Ti3Ge in I-4, u: 4.1, j: 0.29, double counting: fixed, bands: r2scan, kelvin: 600 by r2SCAN+DMFT at 600 K with U = 4.1 eV, J = 0.29 eV and a fixed double counting → magnetic ions' share of the states at the poorer edge of the gap by DMFT, taken as 0 if there is no gap or a wide band sets it 0.00 %
EuNi9In2 in P4/mbm by DFT (r2SCAN) → electrons per atom (filled shells, In 5s) 1.2, band centre from the Fermi level (filled shells, In 5s) -6.59 eV, electrons per atom (filled shells, In 5p) 2.4, band centre from the Fermi level (filled shells, In 5p) -3.80 eV
K2RbSc3Se6 in Cm by PET-MAD-S 1.6+D3(BJ) (machine-learned potential) (remark: without LO-TO splitting) → highest zone-center phonon frequency 291 cm-1
alpha-quartz SiO2 in P3221, Hf on Si's site next to interstitial K by hybrid DFT (HSE06) → binding energy (positive if they attract) (Fermi level at the valence band's top) 0.27 eV, binding energy (positive if they attract) (Fermi level at mid-gap) 0.26 eV
Rb2Pb3O6 in C2/m by DFT (r2SCAN) → electrons per atom (filled shells, Rb 4p) 6.0, band centre from the valence band top (filled shells, Rb 4p) -10.57 eV, electrons per atom (filled shells, Pb 6s) 1.3, band centre from the valence band top (filled shells, Pb 6s) -7.09 eV, electrons per atom (filled shells, Pb 6p) 0.9, band centre from the valence band top (filled shells, Pb 6p) -3.60 eV
Sn3SeS3 in P2_1/m by r2SCAN + spin-orbit coupling (remark: The undoped crystal's own electrons and holes change the coefficient by 10 μV/K or more up to 10¹⁹ per cm³ at 300 K, up to 10²⁰ at 600 K and up to 10²⁰ at 900 K, and the second set's often at heavier doping and lower temperature too. Those values, of which some even have their sign reversed, hang on the overlap, and on giving electrons and holes the same relaxation time. r2SCAN can close a real gap. HSE06 gives these bands a gap of 0.20 eV) → undoped Seebeck coefficient (third, 300 K) -177 μV/K, undoped Seebeck coefficient (third, 600 K) -289 μV/K, undoped Seebeck coefficient (third, 900 K) -291 μV/K
BaAuSn2 in C2/c by DFT (r2SCAN) → permittivity at 633 nm (ε1) 2.0, permittivity at 633 nm (ε2) 21
CoNiInSb in Pmma, -3% biaxial strain in the (100) plane by DFT (r2SCAN) → density of states within about 0.2 eV of the Fermi level 0.568 states/eV per atom, spin polarisation near the Fermi level -30.08 %, largest spin moment on one atom 0.728 μB